Calculated properties

ScPtCuAl (space group F4̄3m, cubic) was studied in r2SCAN, where its electrons per atom (filled shells, Sc 3d) equals 2.0, its band centre from the Fermi level (filled shells, Sc 3d) equals -2.77 eV, its electrons per atom (filled shells, Pt 5d) equals 9.0, its band centre from the Fermi level (filled shells, Pt 5d) equals -4.02 eV, its electrons per atom (filled shells, Cu 3d) equals 9.7 and its band centre from the Fermi level (filled shells, Cu 3d) equals -3.34 eV.

Within r2SCAN, BaAu3In4 (space group P4/mmm) is found to have an electrons per atom (filled shells, In 5p) of 2.1 and a band centre from the Fermi level (filled shells, In 5p) of -3.32 eV.

CuInHfSe₄ (space group Imma, orthorhombic) was studied in r2SCAN, where its electrons per atom (filled shells, Se 4p) equals 4.6 and its band centre from the valence band top (filled shells, Se 4p) equals -3.04 eV.

Na₃PaGe₂Se₆ (space group C2/m, monoclinic) was studied in r2SCAN+rVV10, where its electrons per atom (filled shells, Se 4p) equals 4.6 and its band centre from the valence band top (filled shells, Se 4p) equals -2.21 eV.

Sc₂Ir₅AlB₂ (space group P4/mbm, tetragonal) was studied in r2SCAN, where its electrons per atom (filled shells, Sc 3d) equals 1.8, its band centre from the Fermi level (filled shells, Sc 3d) equals -3.18 eV, its electrons per atom (filled shells, Ir 5d) equals 7.9, its band centre from the Fermi level (filled shells, Ir 5d) equals -3.80 eV, its electrons per atom (filled shells, Al 3p) equals 2.4 and its band centre from the Fermi level (filled shells, Al 3p) equals -4.42 eV.

Within r2SCAN, BaCa₄Si₃ (space group P4/mmm, tetragonal) is found to have an electrons per atom (filled shells, Ba 5p) of 6.0, a band centre from the Fermi level (filled shells, Ba 5p) of -14.03 eV, an electrons per atom (filled shells, Si 3p) of 4.2 and a band centre from the Fermi level (filled shells, Si 3p) of -1.65 eV.

MnCoGe (space group Pnma, orthorhombic) was studied in r2SCAN, where its electrons per atom (filled shells, Mn 3d) equals 5.7, its band centre from the Fermi level (filled shells, Mn 3d) equals -2.88 eV, its electrons per atom (filled shells, Co 3d) equals 8.0, its band centre from the Fermi level (filled shells, Co 3d) equals -1.93 eV, its electrons per atom (filled shells, Ge 4s) equals 1.5 and its band centre from the Fermi level (filled shells, Ge 4s) equals -9.81 eV.

Within r2SCAN+U, Ac₂NiO₄ (space group I4/mmm, tetragonal) is found to have an electrons per atom (filled shells, O 2p) of 4.8 and a band centre from the valence band top (filled shells, O 2p) of -2.57 eV.

Within r2SCAN+rVV10, TlIBr (space group I4/mmm) is found to have an electrons per atom (filled shells, Tl 6s) of 2.0, a band centre from the valence band top (filled shells, Tl 6s) of -3.57 eV, an electrons per atom (filled shells, Tl 6p) of 0.9, an electrons per atom (filled shells, I 5p) of 5.0, a band centre from the valence band top (filled shells, I 5p) of -1.73 eV and an electrons per atom (filled shells, Br 4p) of 5.3.

Within r2SCAN, ScVO4 (space group P21/c) is found to have an electrons per atom (filled shells, Sc 3d) of 1.1, a band centre from the valence band top (filled shells, Sc 3d) of -2.97 eV, an electrons per atom (filled shells, V 3d) of 2.8, a band centre from the valence band top (filled shells, V 3d) of -3.70 eV, an electrons per atom (filled shells, O 2p) of 4.8 and a band centre from the valence band top (filled shells, O 2p) of -2.50 eV.

Eu₅O₄(SeO₃)₂I₃ (space group C2/m, monoclinic) was studied in r2SCAN, where its electrons per atom (filled shells, I 5p) equals 5.3, its band centre from the Fermi level (filled shells, I 5p) equals -1.26 eV, its electrons per atom (filled shells, O 2p) equals 4.8 and its band centre from the Fermi level (filled shells, O 2p) equals -3.16 eV.

Within r2SCAN, ZrAg2Zn (space group F-43m) is found to have an electrons per atom (filled shells, Zr 4d) of 3.6, a band centre from the Fermi level (filled shells, Zr 4d) of -1.88 eV, an electrons per atom (filled shells, Ag 4d) of 9.8, a band centre from the Fermi level (filled shells, Ag 4d) of -5.07 eV, an electrons per atom (filled shells, Zn 3d) of 9.9 and a band centre from the Fermi level (filled shells, Zn 3d) of -7.39 eV.

Within r2SCAN+U, Cu2(OH)3Cl (space group Pnma) is found to have an electrons per atom (filled shells, Cl 3p) of 5.6 and a band centre from the valence band top (filled shells, Cl 3p) of -1.64 eV.

Within r2SCAN+rVV10, Ta3TeBr7 (space group Cm) is found to have an electrons per atom (filled shells, Br 4p) of 5.2 and a band centre from the valence band top (filled shells, Br 4p) of -4.00 eV.

Within r2SCAN+rVV10, Ba₃Pd₂Bi₃ (space group Cmcm, orthorhombic) is found to have an electrons per atom (filled shells, Ba 5p) of 6.0, a band centre from the Fermi level (filled shells, Ba 5p) of -13.69 eV, an electrons per atom (filled shells, Pd 4d) of 9.5, a band centre from the Fermi level (filled shells, Pd 4d) of -2.41 eV, an electrons per atom (filled shells, Bi 6s) of 1.8 and a band centre from the Fermi level (filled shells, Bi 6s) of -10.51 eV.

Within r2SCAN, CaAgGa₂Al₂ (space group P3̄m1, trigonal) is found to have an electrons per atom (filled shells, Al 3p) of 2.3 and a band centre from the Fermi level (filled shells, Al 3p) of -3.67 eV.